Simulation summary

According to DFT-PBEsol, Y2Pt in Pnma (+2% biaxial strain in the (100) plane) has a V/N of 24.6 Å3/atom.

At the DFT (LDA) level, CrNi in P4/mmm, no. 123 (remark: without LO-TO splitting) shows a top zone-centre optical mode of 307 cm^-1.